Simulation summary

[r²SCAN] orthorhombic Mg₆NiPt₅ (Cmmm, no. 65): colour parameter L* = 83, colour parameter a* = 0.00, CIELAB b* = 2, metric chroma C*ab = 2
[r²SCAN+rVV10] PtSbTe4 (P2/m): average QTAIM charge of Pt = -0.40 e, average QTAIM charge of Sb = 0.55 e, average QTAIM charge of Te = -0.04 e
[PET-OMAD-S (machine-learned potential)] MoIr (R-3m): ΔHf = -0.12 eV atom⁻¹
[r²SCAN] hexagonal Co₃InGe₂ (P6/mmm, no. 191): intraband plasma frequency = 2.98 eV, vF,rms = 4.00 ×10⁵ m/s, ρ0 × λ = 23.6 ×10⁻¹⁶ Ω m², minimum plasma frequency = 2.49 eV, largest intraband plasma frequency = 3.79 eV, figure of merit ρλ along the optimal transport axis = 15.7 ×10⁻¹⁶ Ω m²